Computed values

DFT (r2SCAN) predicts that the calcium yttrium nickel silicide Ca2Y3Ni3Si7 (Amm2) has a magnetic moment of 0.00 μB/formula unit.
DFT (r2SCAN) predicts that the nickel tin phosphide Ni2SnP (Pnma) has a net moment per formula unit of 0.00 μB.
DFT (r2SCAN) gives the calcium phosphide Ca3P14 (P21/c) a total moment μ_tot of 0.00 μB per formula unit.
DFT (r2SCAN) gives SrAgSeF (P4/nmm) a magnetic moment per formula unit of 0.00 μB.
DFT (r2SCAN) gives the rubidium copper selenide RbCu4Se4 (Cmmm) a total spin moment of 0.00 μB/formula unit.
DFT (PBEsol) predicts that MnCu2Ga intermetallic (Fm-3m) has a magnetic moment of 3.49 μB/formula unit.
r²SCAN+rVV10 predicts that ErMn2Ge2 (I4/mmm) (remark: 4f moments left out) has a total moment μ_tot of 0.00 μB per formula unit.
hybrid DFT (HSE06) predicts that Cu2GeTeS2 (Imm2) has a magnetic moment of 0.00 μB/formula unit.
DFT (r2SCAN) gives the strontium aluminum fluoride SrAlF6 (R-3m) a net magnetic moment of 1.00 μB per formula unit.
r²SCAN+rVV10 gives CrSbF6 (R-3) (remark: another spin order may be lower) a total magnetic moment per formula unit of 3.00 Bohr magnetons.
r²SCAN+U gives K3BiPu2O9 (C2) a total spin moment of 0.00 μB/formula unit.
DFT (r2SCAN) predicts that Cs3TaTe4 (I-43m) has a magnetic moment of 0.00 μB/formula unit.
DFT (r2SCAN) gives TlAgCu2F8 (I422) a total magnetic moment of 0.00 μB/formula unit.
DFT (PBE) gives goethite (HFeO2) (remark: not the ground state; doubtful) a net magnetic moment of 4.1 μB per formula unit.
r²SCAN+rVV10 gives the strontium zinc antimonide Sr2ZnSb2 (Ibam) a magnetic moment of 0.00 μB per formula unit.
vdW-DF-C09 predicts that the mercury rhodium fluoride HgRhF6 (R-3) (remark: other calculations of this phase find no net moment) has a total magnetic moment of 1.00 μB per formula unit.
DFT (r2SCAN) predicts that cryolite-type Na3CuF6 (remark: the magnetic order is undecided) has a net magnetic moment of 2.0 μB/formula unit.
DFT (PBEsol) gives RbGaTe2 (I-42d) a net magnetic moment of 0.00 μB/formula unit.
hybrid DFT (HSE06) predicts that MnPtTe4 (P2/m) (remark: another spin order may be lower) has a total spin moment of 3.26 μB per formula unit.
DFT (PBE) gives EuGa2Al2 intermetallic (I4/mmm) a net moment of 6.99 μB/formula unit.
r²SCAN+rVV10 predicts that the sodium lithium neptunium bromide NaLi2NpBr8 (P-1) has a net magnetic moment of 0.00 μB per formula unit.
DFT (r2SCAN) gives BaMn2Pb2 intermetallic (I4/mmm) a total moment μ_tot of 0.00 μB per formula unit.
DFT (r2SCAN) predicts that the ruthenium iron aluminum carbide RuFe2AlC (P4/mmm) (remark: another spin order may be lower) has a total spin moment of 3.93 μB per formula unit.
rSCAN predicts that the titanium tantalum oxide TiTaO4 (Cmmm) has a total moment μ_tot of 0.83 μB per formula unit.